Computed values

HSE06 hybrid DFT predicts that a Si_V center in O6SrV2 (C2/m) (remark: The perfect crystal gains by a distortion that a defect or a carrier set off in another calculation, so it is probably unstable at 0 K, and these numbers are for the undistorted form) has an E(2+/+) - E_VBM of 0.68 eV, an E_CBM - E(2+/+) of 3.32 eV, an E(+/-) - E_VBM of 1.80 eV and an E_CBM - E(+/-) of 2.19 eV.
r2SCAN+rVV10 with HSE06 band edges predicts that a Cd_Cu center in stannite-type CdCu2SnTe4 has an E(+/0) - E_VBM of 0.69 eV and an E_CBM - E(+/0) of 0.02 eV.
r2SCAN with HSE06 band edges gives a V_Na center in pectolite (Ca2HNaO9Si3) (remark: further charges may be stable) an E(0/-) - E_VBM of 1.91 eV and an E_CBM - E(0/-) of 4.85 eV.
HSE06 hybrid DFT gives Zn vacancy in ZnTe (F-43m) an E(-/2-) - E_VBM of 0.61 eV and an E_CBM - E(-/2-) of 1.71 eV.